Computed values

Mg₃SnBr₈ (R3̄m, no. 166) by r²SCAN+rVV10 => average Mg Bader charge 1.71 e, average Sn Bader charge 1.17 e, average Br Bader charge -0.79 e